orthorhombic SmPtGe in Pnma, no. 62
functional: r2SCAN
number of electrons in occupied 5d states per Sm atom: 2.1
occupied Sm 5d band centre relative to E_F: -2.77 eV
number of electrons in occupied 5d states per Pt atom: 8.9
occupied Pt 5d band centre relative to E_F: -3.57 eV
number of electrons in occupied 4s states per Ge atom: 1.4
occupied Ge 4s band centre relative to E_F: -8.93 eV

tetragonal FeAuO4 in I4_1md, no. 109
functional: r²SCAN+U
number of electrons in occupied 3d states per Fe atom: 5.6
occupied Fe 3d band center relative to the valence band maximum: -5.54 eV
number of electrons in occupied 5d states per Au atom: 8.2
occupied Au 5d band center relative to the valence band maximum: -5.66 eV
number of electrons in occupied 2p states per O atom: 4.9
occupied O 2p band center relative to the valence band maximum: -3.05 eV

Sc5Mg6Zr in Cmmm
functional: r2SCAN
number of electrons in occupied 3d states per Sc atom: 2.1
occupied Sc 3d band centre relative to E_F: -0.94 eV
number of electrons in occupied 4d states per Zr atom: 3.6
occupied Zr 4d band centre relative to E_F: -1.11 eV

rhombohedral Tl3InSn3S8 in R-3m, no. 166
functional: r²SCAN+rVV10
number of electrons in occupied 5s states per Sn atom: 1.4
occupied Sn 5s band centre relative to E_F: -7.65 eV
number of electrons in occupied 5p states per Sn atom: 1.9
number of electrons in occupied 3p states per S atom: 4.6
occupied S 3p band centre relative to E_F: -3.73 eV